Compound	Symmetry	Case	Method	Result
Cl6IrK2Li	I4/m	same cell size and shape as Rb2LiIrCl6	DFT-r2SCAN	lowest optical phonon at the zone centre (negative if imaginary) -26.21 cm⁻¹
orthorhombic Cu3Ge	-	+0.75% isotropic strain within the (001) plane	PET-OMat-S (machine-learned potential)	lowest optical phonon at the zone centre (negative if imaginary) 99.93 cm⁻¹
C2HfN2V3	Pmmm	-	PET-MAD-S 1.6 (machine-learned potential)	lowest optical phonon at the zone centre (negative if imaginary) -98.35 cm⁻¹
4H-Ge	-	-	PET-MAD-S 1.6 (machine-learned potential)	lowest optical phonon at the zone centre (negative if imaginary) 46.97 cm⁻¹
PtRhCuAl	P42/mmc	-	DFT-PBEsol	lowest optical phonon at the zone centre (negative if imaginary) 70.23 cm⁻¹; resistivity from phonons at 300 K (in the basal plane) 10.16 μΩ cm; resistivity from phonons at 300 K (along c) 8.830 μΩ cm; electron-phonon coupling constant λ 0.118; electrons' mean free path at 300 K 22.69 nm
Cu2GeS2Te	Imm2	uniaxial [010] strain of +1%	SevenNet-l3i5 (machine-learned potential)	lowest optical phonon at the zone centre (negative if imaginary) 64.53 cm⁻¹
AlCu6Zn	P-6m2	-	PET-OMAD-S (machine-learned potential)	lowest optical phonon at the zone centre (negative if imaginary) 110.0 cm⁻¹
rhombohedral graphite (C)	R-3m	at 1.5 GPa	r²SCAN+rVV10	lowest optical phonon at the zone centre (negative if imaginary) 875.1 cm⁻¹
Be2Nb	P6/mmm	-	PET-MAD-S 1.6 (machine-learned potential)	lowest optical phonon at the zone centre (negative if imaginary) 436.2 cm⁻¹
Al3PtTi2	R-3m	-	HISS	lowest optical phonon at the zone centre (negative if imaginary) 84.57 cm⁻¹
Pt2S2Te4Zr	P3m1	-	rVV10	lowest optical phonon at the zone centre (negative if imaginary) 24.17 cm⁻¹
Cd2SeTe	P3m1	-	Stillinger-Weber (force field)	lowest optical phonon at the zone centre (negative if imaginary) 28.78 cm⁻¹
Al2Ga2N3Sb	Cmm2	-	DFT-r2SCAN	lowest optical phonon at the zone centre (negative if imaginary) 101.1 cm⁻¹
BaISe	Immm	-	PBEsol+D3(BJ)	lowest optical phonon at the zone centre (negative if imaginary) 37.64 cm⁻¹
GaO4Ta	Cmmm	-	PET-MAD-S 1.6 (machine-learned potential)	lowest optical phonon at the zone centre (negative if imaginary) 68.54 cm⁻¹
C6H4Br2O2Se	Pc	under an applied pressure of 1.5 GPa	r²SCAN+D3(BJ)	lowest optical phonon at the zone centre (negative if imaginary) 28.86 cm⁻¹
Ag4LaMg5	P4/mmm	-	PET-MAD-S 1.6 (machine-learned potential)	lowest optical phonon at the zone centre (negative if imaginary) 50.28 cm⁻¹
Ga2Ir2La	P4/nmm	-	PET-OMAD-S (machine-learned potential)	lowest optical phonon at the zone centre (negative if imaginary) 27.28 cm⁻¹
NbO4Sr2	I4/mmm	under an applied pressure of 5 GPa	HISS	lowest optical phonon at the zone centre (negative if imaginary) 104.8 cm⁻¹
NaAlS2	R-3m	-	B1WC	lowest optical phonon at the zone centre (negative if imaginary) -106.5 cm⁻¹
BaB2GeO6	R-3	-0.75% uniaxial strain along [0001]	DFT-PBEsol	lowest optical phonon at the zone centre (negative if imaginary) 101.6 cm⁻¹; mean electronic relative permittivity 3.358; long-wavelength refractive index (mean over directions) 1.833; birefringence (extraordinary less ordinary index) -0.115
BaMgO2	Pnma	-	rigid-ion Morse (force field)	lowest optical phonon at the zone centre (negative if imaginary) 33.40 cm⁻¹
MgCu2GeSe3Te	Cm	-	DFT-PBEsol	lowest optical phonon at the zone centre (negative if imaginary) 47.86 cm⁻¹
Ge2Nb	I4/mmm	-	MACE-MPA-0 (machine-learned potential)	lowest optical phonon at the zone centre (negative if imaginary) 156.8 cm⁻¹